{"formula": "BaSi (barium monosilicide)", "sg": "Cmcm, orthorhombic", "xc": "r²SCAN", "conventional cell volume [Å³]": 253.0, "number of formula units Z": 4}
{"formula": "BaMg2Sb2", "sg": "P-3m1, trigonal", "xc": "HSEsol", "unit-cell volume [Å³]": 157.9, "number of formula units Z": 1}
{"formula": "ZrTaO4", "sg": "C2/m, monoclinic", "xc": "HSE", "cell volume V (Z = 4) [Å³]": 292.8}
{"formula": "TaIrPtNi", "sg": "Pmmm", "xc": "rMS-RPBEl", "volume of the unit cell [Å³]": 56.52, "number of atoms in the cell": 4}
{"formula": "ordered CuGaTe0.5S1.5", "sg": "C2, monoclinic", "xc": "r²SCAN", "cell volume (16 atoms) [Å³]": 328.8}
{"formula": "KRb2MoSe4", "sg": "I-42m", "xc": "GGA-PBEsol", "unit cell volume [Å³]": 526.6, "number of formula units Z": 2, "volume per atom [Å³]": 32.91}
{"formula": "SiWO5", "sg": "Pm, monoclinic", "xc": "GGA-PBEsol", "conventional cell volume [Å³]": 94.72, "number of formula units Z": 1, "volume per atom [Å³]": 13.53}
{"formula": "Pt3Cu2", "sg": "R-3m", "xc": "r2SCAN+D3(BJ)-ATM", "cell volume (hexagonal axes, 15 atoms) [Å³]": 208.4}
{"formula": "Sr3Zn4", "sg": "Immm, orthorhombic", "xc": "r²SCAN", "unit cell volume (14 atoms) [Å³]": 402.6}
{"formula": "beta-BaZn2As2", "sg": "I4/mmm", "xc": "SevenNet-l3i5 (machine-learned potential)", "unit cell volume [Å³]": 239.4, "number of atoms in the cell": 10}
{"formula": "ordered PbSe0.5S0.5", "sg": "P4/mmm, tetragonal", "xc": "SCAN", "unit cell volume (4 atoms) [Å³]": 110.8, "volume per atom [Å³]": 27.69}
{"formula": "C16H12F3NO4", "sg": "P-1, triclinic", "xc": "r2SCAN+rVV10", "unit cell volume [Å³]": 671.0, "number of atoms in the cell": 72, "volume per atom [Å³]": 9.320}
{"formula": "CdZnSe2", "sg": "R3m", "xc": "Stillinger-Weber (force field)", "unit-cell volume (hexagonal axes) [Å³]": 300.9, "number of atoms in the cell": 12, "volume per atom [Å³]": 25.08}
{"formula": "BaNb5O8", "sg": "P4/m", "xc": "r²SCAN", "cell volume V (Z = 1) [Å³]": 180.7, "volume per atom [Å³]": 12.91}
{"formula": "Sr2MgIn2N4", "sg": "P-6m2, hexagonal", "xc": "r²SCAN", "volume of the conventional unit cell [Å³]": 142.7, "number of atoms in the cell": 9}
{"formula": "defect chalcopyrite cadmium indium telluride", "xc": "MACE-MPA-0 (machine-learned potential)", "unit cell volume [Å³]": 519.9, "number of formula units Z": 2}